TiHfCs$_2$Br$_6$ (P$\bar{3}$m1, #164) / PET-OMat-S (machine-learned potential) / conventional cell volume 340.2 Å³ / number of formula units Z 1 / volume per atom 34.02 Å³
Ca$_3$Sr$_2$Ba$_2$ (P$\bar{1}$, #2) / DFT (PBEsol) / conventional cell volume (Z = 1) 335.2 Å³ / volume per atom 47.89 Å³
zirconium triselenide (P2$_1$/m, #11) / r²SCAN+rVV10 / conventional cell volume (8 atoms) 192.6 Å³
MgCaSrH$_6$ (P3m1, #156) / N12 / conventional cell volume (Z = 1) 96.86 Å³
GeBrF (P212121) / r²SCAN+rVV10 / conventional cell volume (12 atoms) 274.1 Å³
scheelite-type calcium molybdate (I4$_1$/a, #88) / DFT-LDA / conventional cell volume (Z = 4) 296.2 Å³
tetragonal WSi2 (I4/mmm) / r2SCAN meta-GGA / conventional cell volume (6 atoms) 80.40 Å³
CuRh$_4$La$_2$P$_3$ (P$\bar{4}$m2, #115) / r2SCAN meta-GGA / conventional cell volume 169.1 Å³ / number of formula units Z 1
γ-Al$_{12}$Mg$_{17}$ / r2SCAN meta-GGA / conventional cell volume 1144 Å³ / number of atoms in the cell 58
Ag4CuAl3 (P2/m) / SevenNet-0 (machine-learned potential) / conventional cell volume (Z = 1) 130.1 Å³
V2Pd3Au3 (Fmmm) / OFR2 / conventional cell volume (Z = 4) 492.7 Å³ / volume per atom 15.40 Å³
CrZnMg$_{14}$O$_{16}$ (Pmmm, #47) / r²SCAN+U / conventional cell volume 301.8 Å³ / number of formula units Z 1
AgRu$_2$Mg$_3$ (P4/mmm, #123) / r²SCAN+rVV10 / conventional cell volume 96.59 Å³ / number of formula units Z 1
Pt$_3$PdMn$_4$ (I4/mmm, #139) / r2SCAN meta-GGA / conventional cell volume (16 atoms) 234.9 Å³
NiAs$_2$Se$_6$ (P$\bar{3}$1m, #162) / RPBE / conventional cell volume 209.2 Å³ / number of formula units Z 1 / volume per atom 23.24 Å³
AuBa$_2$Si$_3$ (Fmmm, #69) / r2SCAN meta-GGA / conventional cell volume (Z = 8) 1259 Å³ / volume per atom 26.23 Å³
CaGeTe$_2$ (R$\bar{3}$m, #166) / optB86b-vdW / conventional cell volume (hexagonal axes) 354.2 Å³ / number of formula units Z 3
fluorite-type scandium dihydride / DFT (PBEsol) / conventional cell volume (12 atoms) 105.7 Å³ / volume per atom 8.808 Å³
TaSiC2 (P3m1) / AM05 / conventional cell volume (Z = 2) 97.50 Å³ / volume per atom 12.19 Å³
V$_4$Sr$_3$KO$_{12}$ (P2, #3) / PBE+U / conventional cell volume 239.0 Å³ / number of formula units Z 1
cubic barium zirconate (Pm$\bar{3}$m, #221) / DFT (PBEsol) / conventional cell volume (5 atoms) 74.57 Å³
PdTi$_3$O (Pm$\bar{3}$m, #221) / r2SCAN meta-GGA / conventional cell volume (5 atoms) 68.05 Å³
Sc2HfSnC (P4/mmm) / DFT-LDA / conventional cell volume (Z = 1) 86.98 Å³
SnTiY (P4/nmm, #129) / PET-OMat-S (machine-learned potential) / conventional cell volume 145.4 Å³ / number of atoms in the cell 6